Computed values

## petedunnite (ZnCaSi2O6) (C2/c), substitutional nitrogen impurity at the oxygen site, Wyckoff position 8f (0.15, 0.02, 0.01)
r²SCAN with HSE06 band edges results
zero-phonon transition energy for electron capture by the q = 0 defect: 4.31 eV
Franck–Condon relaxation energy on electron trapping by the 0 charge state: 1.44 eV
mean energy of the phonons coupled to electron capture by a center of charge 0: 77 meV
Huang–Rhys factor (lower bound) for electron capture in the 0 charge state: 18.6
E_em (radiative e⁻ capture, initial charge 0): 2.87 eV

## rhombohedral Li2NaAsBr6 (R-3)
r²SCAN0 results
theoretical band gap E_g: 4.79 eV